Q: What does DFT (PBE) give for Cs2MgPb4 [Cmc2_1, no. 36]?
A: The cell volume V is 1373 Å³, the number of formula units Z is 4 and the volume per atom is 49.03 Å³.

Task: estimate the DFT (r2SCAN) result for Rb2CaPu3O12 [C2, no. 5].
Answer: cell volume V (36 atoms) 659.2 Å³ and volume per atom 18.31 Å³

Task: estimate the MACE-MPA-0 (machine-learned potential) result for In2GaAlN4 [P3m1].
Answer: cell volume V 107.8 Å³ and number of formula units Z 1

Q: What does DFT (PBEsol) give for RhNiZn2 [I4/mmm, no. 139]?
A: The cell volume V (8 atoms) is 98.91 Å³.

Q: What does DFT (PBE) give for WTaIrPt [Pmm2]?
A: The cell volume V is 63.16 Å³ and the number of formula units Z is 1.

Task: estimate the r2SCAN+rVV10+SOC result for zinc blende PbSe.
Answer: cell volume V 314.5 Å³, number of atoms in the cell 8 and volume per atom 39.31 Å³

Q: What does DFT (LDA) give for ZrPI [P3m1, no. 156]?
A: The cell volume V is 76.24 Å³, the number of formula units Z is 1 and the volume per atom is 25.41 Å³.

Task: estimate the MACE-MPA-0 (machine-learned potential) result for Pt2Al3Ga [Pn-3m].
Answer: cell volume V 210.6 Å³ and number of formula units Z 2